1. AcSi<sub>2</sub>P<sub>2</sub>N<sub>7</sub> (011) (space group Pmn2<sub>1</sub>, #31): DFT (r2SCAN) (remark: may be polar) surface energy σ 1.62 J m⁻²
2. Ni<sub>2</sub>Ca<sub>3</sub>Ge<sub>7</sub> (space group Cmmm, #65): DFT (r2SCAN) ρ<sub>calc</sub> 5.48 g/cc, energy above the convex hull of competing phases 71 meV per atom, cohesive energy of the solid 4.01 eV atom⁻¹, N(E<sub>F</sub>) 0.45 per eV per atom
3. VRb<sub>3</sub>Te<sub>4</sub> (space group I-43m, #217): hybrid DFT (HSE06) computed direct band gap 1.49 eV
4. MoO<sub>2</sub>Cl<sub>2</sub> (space group Fmm2, #42): vdW-DF3-opt2 ρ<sub>calc</sub> 3.18 g/cc, energy above the convex hull of competing phases -37 meV per atom [lab value: MoO2Cl2 (phase not stated): density = 3.31 g/cm³ (290 K)]